{"formula": "monoclinic potassium thiogallate (KGaS2)", "sg": "C2/c", "xc": "r²SCAN", "volume of the unit cell (16 atoms) [Å³]": 433.9, "volume per atom [Å³]": 27.12}
{"formula": "orthorhombic Ca2Pt8P", "sg": "Amm2", "xc": "r²SCAN", "volume of the unit cell [Å³]": 396.0, "number of atoms in the cell": 22}
{"formula": "hexagonal BaNiS3", "sg": "P63/mmc", "xc": "PBEsol", "volume of the unit cell (Z = 2) [Å³]": 204.7}
{"formula": "HgAsS2", "sg": "C2", "xc": "r2SCAN+rVV10", "volume of the unit cell (16 atoms) [Å³]": 389.8}
{"formula": "Gd2O2(CN2)", "sg": "P-3m1", "xc": "r²SCAN", "volume of the unit cell [Å³]": 101.7, "number of atoms in the cell": 7}
{"formula": "rhombohedral Au2SnSb", "sg": "R3m", "xc": "PBEsol", "volume of the unit cell (hexagonal axes) [Å³]": 276.9, "number of atoms in the cell": 12}
{"formula": "hexagonal Fe3Rh", "sg": "P63/mmc", "xc": "r²SCAN", "volume of the unit cell (8 atoms) [Å³]": 103.0}
{"formula": "tetragonal ScIrRhSi2", "sg": "I-4m2", "xc": "AM05", "volume of the unit cell (10 atoms) [Å³]": 152.8}
{"formula": "cubic barium fluoride", "sg": "Fm-3m", "xc": "LDA", "volume of the unit cell (12 atoms) [Å³]": 221.8}
{"formula": "orthorhombic carbon diselenide (CSe2)", "sg": "Pbcn", "xc": "rVV10", "volume of the unit cell [Å³]": 343.9, "number of atoms in the cell": 12}
{"formula": "Ba3Ti2S7", "sg": "I4/mmm", "xc": "optB88-vdW", "volume of the unit cell (24 atoms) [Å³]": 591.5}
{"formula": "tetragonal SbTaO4", "sg": "I41/a", "xc": "HISS", "volume of the unit cell [Å³]": 299.6, "number of atoms in the cell": 24}